First-principles data

Crystal & Space group & Case & Method & Work function [eV] \\
\hline
ScTi2Sn(110) surface & Cmcm, #63 & outermost layer Ti, subsurface Ti and Sc & r2SCAN & 3.5 \\
MgTi4N5(001) surface & Immm, #71 & outermost layer half a plane of MgN, subsurface TiN & r2SCAN & 2.7 \\
ScHf2NiIr2Al3(011) surface & Amm2, #38 & outermost layer half a plane of Al, subsurface Ir & r2SCAN & 4.1 \\
Heusler ThAu2In(111) surface & - & outermost layer half a plane of In, subsurface Au & r2SCAN & 4.2 \\
Sc2OS(10-11) surface & P6_3/mmc, #194 & - & r2SCAN+rVV10 & 3.5 \\
ScZr3N(100) surface & Pm-3m, #221 & outermost layer Zr2N, subsurface ScZr & r2SCAN & 3.4 \\
TaVIr2Ge2 & I-42d & (110) surface & r2SCAN & 4.5 \\
Sc4O(110) surface & Cmce, #64 & outermost layer 2 Sc, subsurface 2 Sc & r2SCAN & 3.5 \\
NaAu2 & Fd-3m & (111) surface, ending in Au over Na & r2SCAN & 4.1 \\
Be6NiZn(11-20) surface & R-3m, #166 & 5.5 Å film & SG4 & 5.0 \\
Mg4Pt2PdAg & R-3m & (11-20) surface, 11.2 Å film & PBEsol & 4.2 \\
Sr8Cu3In4N5(010) surface & Immm, #71 & outermost layer Sr4InN2, subsurface Cu3In2N & r2SCAN & 2.4 \\